Calculated properties

According to DFT (r2SCAN), NbMnSi (P-62m) has an average vacancy-set energy of 2.17 eV.

At the DFT (r2SCAN) level, ErMnGe (Pnma) shows an average vacancy-set energy of 1.81 eV.

According to DFT (r2SCAN), Na2LaGe4 (Immm) has an average vacancy-set energy of 0.28 eV.